DFT results

According to r2SCAN+U, V2HgO6 (No. 12) has a magnetic moment of 0.00 μB/formula unit.

At the r2SCAN+rVV10 level, Ca2AsI (R-3m) shows a magnetic moment of 0.00 μB/formula unit.

At the r2SCAN+rVV10 level, NOP2F11 (No. 1) shows a magnetic moment of 0.00 μB/formula unit.

At the GGA-PBE level, MnCoSb4 (P2/m) (remark: another spin order may be lower) shows a magnetic moment of 1.88 μB/formula unit.